compound  symmetry  functional  result
ScZr₂NiAg₂Al₃  Amm2  DFT (r2SCAN)  quadrupole coupling size (Zr) 18.2 MHz; highest NQR line (Zr) 5.29 MHz; field gradient Vzz (Ni) -2.31 ×10²¹ V/m²; field gradient's asymmetry (Ni) 0.51; quadrupole coupling size (Ni) 9.03 MHz; highest NQR line (Ni) 4.71 MHz
NaAuIn₂  Cmcm  DFT (r2SCAN)  quadrupole coupling size (In) 90.0 MHz; highest NQR line (In) 14.6 MHz
BaSrMgTe₃  Pnma  r²SCAN+rVV10  quadrupole coupling size (Sr) 16.9 MHz; highest NQR line (Sr) 2.69 MHz; field gradient Vzz (Mg) -0.22 ×10²¹ V/m²; field gradient's asymmetry (Mg) 0.64; quadrupole coupling size (Mg) 1.05 MHz; highest NQR line (Mg) 0.296 MHz
LaHfPd₂  R3̄m  DFT (r2SCAN)  quadrupole coupling size (Hf) 3494 MHz; highest NQR line (Hf) 749 MHz; field gradient Vzz (Pd) 3.29 ×10²¹ V/m²; field gradient's asymmetry (Pd) 0.00; quadrupole coupling size (Pd) 52.5 MHz; highest NQR line (Pd) 15.8 MHz
RbK₂TbV₂O₈  P3̄m1  DFT (r2SCAN)  quadrupole coupling size (K) 0.891 MHz; highest NQR line (K) 0.446 MHz; field gradient Vzz (V) -2.66 ×10²¹ V/m²; field gradient's asymmetry (V) 0.00; quadrupole coupling size (V) 3.34 MHz; highest NQR line (V) 0.716 MHz
Ti2MoGa3  Cmmm  DFT (r2SCAN)  quadrupole coupling size (Mo) 3.48 MHz; highest NQR line (Mo) 1.02 MHz
Cs₂Sr₂BiAs  P4mm  r²SCAN+rVV10  quadrupole coupling size (Bi) 139 MHz; highest NQR line (Bi) 23.2 MHz; field gradient Vzz (As) 1.85 ×10²¹ V/m²; field gradient's asymmetry (As) 0.00; quadrupole coupling size (As) 13.9 MHz; highest NQR line (As) 6.97 MHz
BaMo2O4(PO4)2  P21/c  DFT (r2SCAN)  quadrupole coupling size (Mo) 5.24 MHz; highest NQR line (Mo) 1.44 MHz; field gradient Vzz (P) -1.81 ×10²¹ V/m²; field gradient's asymmetry (P) 0.78
Ca₂LaAg₆  P6/mmm  DFT (r2SCAN)  quadrupole coupling size (La) 15.5 MHz; highest NQR line (La) 3.31 MHz; field gradient Vzz (Ag) 8.63 ×10²¹ V/m²; field gradient's asymmetry (Ag) 0.01
BaMnCl₅  Cc  r²SCAN+U+rVV10  quadrupole coupling size (Mn) 9.40 MHz; highest NQR line (Mn) 2.59 MHz
CoNi₂  Immm  DFT (r2SCAN)  quadrupole coupling size (Ni) 0.658 MHz; highest NQR line (Ni) 0.333 MHz
TaNiP8  P-31c  DFT (r2SCAN)  quadrupole coupling size (Ni) 0.826 MHz; highest NQR line (Ni) 0.413 MHz
Cs2Mn3S4  Ibam  r²SCAN+rVV10  quadrupole coupling size (S) 4.28 MHz; highest NQR line (S) 2.21 MHz
C₂₆H₂₄Cl₂N₈NiO₁₀S₂  P1̄  r²SCAN+rVV10  quadrupole coupling size (S) 25.1 MHz; highest NQR line (S) 13.0 MHz; field gradient Vzz (Cl) 1.11 ×10²¹ V/m²; field gradient's asymmetry (Cl) 0.28; quadrupole coupling size (Cl) 2.20 MHz; highest NQR line (Cl) 1.11 MHz
VMn₂Fe₅  I4/mmm  DFT (r2SCAN)  quadrupole coupling size (Mn) 4.12 MHz; highest NQR line (Mn) 1.24 MHz
Sr₆Bi₂AsS  P2₁/c  r²SCAN+rVV10  quadrupole coupling size (As) 40.3 MHz; highest NQR line (As) 22.4 MHz; field gradient Vzz (S) -1.91 ×10²¹ V/m²; field gradient's asymmetry (S) 0.86; quadrupole coupling size (S) 3.21 MHz; highest NQR line (S) 1.79 MHz
ZrPd₅Al  P4/mmm  DFT (r2SCAN)  quadrupole coupling size (Al) 0.967 MHz; highest NQR line (Al) 0.290 MHz
Pb4Cu(SO4)2(OH)6  P-1  r²SCAN+U  quadrupole coupling size (S) 1.20 MHz; highest NQR line (S) 0.667 MHz
ZrNb₆Sn₆  P6/mmm  DFT (r2SCAN)  quadrupole coupling size (Nb) 95.5 MHz; highest NQR line (Nb) 15.0 MHz
CaMgPt₂Al₂  P3̄m1  DFT (r2SCAN)  quadrupole coupling size (Mg) 3.23 MHz; highest NQR line (Mg) 0.970 MHz; field gradient Vzz (Al) 2.85 ×10²¹ V/m²; field gradient's asymmetry (Al) 0.00; quadrupole coupling size (Al) 10.1 MHz; highest NQR line (Al) 3.03 MHz
Co₃Ni₃Pt  P6₃/m  DFT (r2SCAN)  quadrupole coupling size (Ni) 5.18 MHz; highest NQR line (Ni) 2.61 MHz
KCaP3O9  Pnma  DFT (r2SCAN)  quadrupole coupling size (Ca) 1.07 MHz; highest NQR line (Ca) 0.216 MHz
BaCuGa  P2₁3  DFT (r2SCAN)  quadrupole coupling size (Cu) 33.8 MHz; highest NQR line (Cu) 16.9 MHz; field gradient Vzz (Ga) 8.96 ×10²¹ V/m²; field gradient's asymmetry (Ga) 0.00; quadrupole coupling size (Ga) 37.0 MHz; highest NQR line (Ga) 18.5 MHz
Rb₅SrNbAs₄  Cc  r²SCAN+rVV10  quadrupole coupling size (Nb) 10.7 MHz; highest NQR line (Nb) 1.67 MHz
Au3ZnSb2  I4/mmm  DFT (r2SCAN)  quadrupole coupling size (Sb) 53.8 MHz; highest NQR line (Sb) 16.1 MHz
Ir₅Zn₂GeB₂  P4/mbm  DFT (r2SCAN)  quadrupole coupling size (Ge) 43.9 MHz; highest NQR line (Ge) 7.32 MHz; field gradient Vzz (B) 0.38 ×10²¹ V/m²; quadrupole coupling size (B) 0.371 MHz; highest NQR line (B) 0.194 MHz
MgZr₂C  P6₃/mmc  DFT (r2SCAN)  quadrupole coupling size (Zr) 22.9 MHz; highest NQR line (Zr) 6.87 MHz; field gradient Vzz (C) 0.18 ×10²¹ V/m²; field gradient's asymmetry (C) 0.00
K2ZrGe2O6  C2/m  DFT (r2SCAN)  quadrupole coupling size (Zr) 8.67 MHz; highest NQR line (Zr) 2.42 MHz; field gradient Vzz (Ge) -3.55 ×10²¹ V/m²; field gradient's asymmetry (Ge) 0.05; quadrupole coupling size (Ge) 16.8 MHz; highest NQR line (Ge) 2.81 MHz
MoNiPd₄  P2/m  DFT (r2SCAN)  quadrupole coupling size (Ni) 16.2 MHz; highest NQR line (Ni) 8.13 MHz
SrMg₂GeSi  I4mm  DFT (r2SCAN)  quadrupole coupling size (Mg) 1.54 MHz; highest NQR line (Mg) 0.416 MHz; field gradient Vzz (Ge) 9.74 ×10²¹ V/m²; field gradient's asymmetry (Ge) 0.00; quadrupole coupling size (Ge) 46.2 MHz; highest NQR line (Ge) 7.69 MHz
LaIrAsO  P4/nmm  DFT (r2SCAN)  quadrupole coupling size (As) 55.3 MHz; highest NQR line (As) 27.6 MHz; field gradient Vzz (O) 1.07 ×10²¹ V/m²; field gradient's asymmetry (O) 0.00; quadrupole coupling size (O) 0.665 MHz; highest NQR line (O) 0.200 MHz
BaLaCu2O5  P4/mmm  DFT (r2SCAN)  quadrupole coupling size (La) 58.8 MHz; highest NQR line (La) 12.6 MHz; field gradient Vzz (Cu) -4.44 ×10²¹ V/m²; field gradient's asymmetry (Cu) 0.00; quadrupole coupling size (Cu) 23.6 MHz; highest NQR line (Cu) 11.8 MHz